Calculated properties

Task: estimate the PBEsol result for tetragonal CaAgPO4 (I-4, no. 82).
Answer: unit cell volume (Z = 2) 228.0 Å³ and volume per atom 16.29 Å³

Q: What does rigid-ion Morse (force field) give for SnSi3O8 (C2)?
A: The unit-cell volume (24 atoms) is 354.5 Å³.

Task: estimate the r2SCAN+D4 result for monoclinic Li3MoCl6 (Cm, no. 8).
Answer: unit cell volume 803.2 Å³ and number of formula units Z 4

Task: estimate the PBE result for hcp yttrium (P63/mmc, no. 194).
Answer: volume of the unit cell (2 atoms) 65.64 Å³ and volume per atom 32.82 Å³